DFT results

Compound & Space group & Functional & Energy above the convex hull [meV per atom] & E$_{coh}$ [eV per atom] & N(E$_{F}$) [per eV per atom] & Sommerfeld constant without mass enhancement [mJ/(mol K²)] & Theoretical density [g/cm^3] & SOC-corrected formation energy [eV per atom] & experimental value \\
\hline
ThTl3 & Pm-3m & DFT-r2SCAN & 0.0 & 3.28 & 0.65 & 6.12 & 12.65 & -0.281 & density = 13.11 g/cm³ (L12, 298 K, X-ray powder diffraction) \\
Ir2SnP & P21/c & DFT-r2SCAN & 2 & 5.67 & 0.03 & 0.24 & 13.12 & -0.420 & - \\